Zn2TeSe (Cm), tellurium-site vacancy, site 2a at 0.68 0 0.54 | r2SCAN+rVV10 with HSE06 band edges (remark: further charges may be stable) | zero-phonon line (ZPL) for hole capture at q = +1: 1.39 eV | lattice reorganization energy λ (h⁺ capture, initial q = +1): 1.00 eV | avg. phonon energy (h⁺ capture at q = +1): 13 meV | lower bound on the HR factor for hole capture at charge +1: 78.4 | ΔEb (classical, nonradiative hole capture, q = +1): 0.04 eV
SrLaMgTaO6 (Pc), O vacancy, site 2a at 0.0 0.48 0.79 | r2SCAN with HSE06 band edges | zero-phonon line (ZPL) for hole capture at q = +1: 3.54 eV | lattice reorganization energy λ (h⁺ capture, initial q = +1): 1.03 eV | avg. phonon energy (h⁺ capture at q = +1): 52 meV | lower bound on the HR factor for hole capture at charge +1: 19.7 | peak emission energy Eem for hole capture at charge +1 (if radiative): 2.51 eV
DyRbO2 (R-3m), dysprosium on the rubidium site | r2SCAN with HSE06 band edges (remark: further charges may be stable) | zero-phonon line (ZPL) for hole capture at q = +1: 4.33 eV | lattice reorganization energy λ (h⁺ capture, initial q = +1): 1.26 eV | avg. phonon energy (h⁺ capture at q = +1): 40 meV | lower bound on the HR factor for hole capture at charge +1: 31.9 | ΔEb (classical, nonradiative hole capture, q = +1): 1.86 eV | peak emission energy Eem for hole capture at charge +1 (if radiative): 3.07 eV
Cd3Ag2P10 (R3m), germanium-for-phosphorus substitution, site 3a at 0 0 0.53 | r2SCAN with HSE06 band edges | zero-phonon transition energy for electron capture by the q = 0 defect: 0.97 eV | relaxation energy E_rel (electron capture, initial charge 0): 0.17 eV | average vibrational quantum for electron capture by a centre of charge 0: 35 meV | lower bound on the HR factor for electron capture at charge 0: 4.7 | classical ΔEb for nonradiative electron capture at charge 0: 0.98 eV | vertical emission energy for radiative electron capture by the 0 state: 0.80 eV
Bi2TbO4Br (P4/mmm), iron-for-terbium substitution | r2SCAN with HSE06 band edges | zero-phonon transition energy for electron capture by the q = +1 defect: 1.87 eV | relaxation energy E_rel (electron capture, initial charge +1): 1.54 eV | average vibrational quantum for electron capture by a centre of charge +1: 56 meV | classical ΔEb for nonradiative electron capture at charge +1: 0.02 eV
AlN, interstitial cobalt atom | DD-RSH-CAM (remark: further charges may be stable) | zero-phonon transition energy for electron capture by the q = +2 defect: 3.59 eV | relaxation energy E_rel (electron capture, initial charge +2): 0.81 eV | average vibrational quantum for electron capture by a centre of charge +2: 90 meV | lower bound on the HR factor for electron capture at charge +2: 9.0 | classical ΔEb for nonradiative electron capture at charge +2: 2.40 eV | vertical emission energy for radiative electron capture by the +2 state: 2.78 eV
PrNaO2 (I4_1/amd), sodium-site vacancy | r2SCAN with HSE06 band edges (remark: further charges may be stable) | zero-phonon transition energy for electron capture by the q = 0 defect: 4.04 eV | relaxation energy E_rel (electron capture, initial charge 0): 0.69 eV | average vibrational quantum for electron capture by a centre of charge 0: 49 meV | lower bound on the HR factor for electron capture at charge 0: 14.0 | classical ΔEb for nonradiative electron capture at charge 0: 4.10 eV | vertical emission energy for radiative electron capture by the 0 state: 3.36 eV
anatase TiO2 (I4_1/amd), lanthanum-for-titanium substitution | r2SCAN with HSE06 band edges | zero-phonon transition energy for electron capture by the q = 0 defect: 2.57 eV | relaxation energy E_rel (electron capture, initial charge 0): 1.38 eV | average vibrational quantum for electron capture by a centre of charge 0: 52 meV | lower bound on the HR factor for electron capture at charge 0: 26.5 | classical ΔEb for nonradiative electron capture at charge 0: 0.26 eV | vertical emission energy for radiative electron capture by the 0 state: 1.19 eV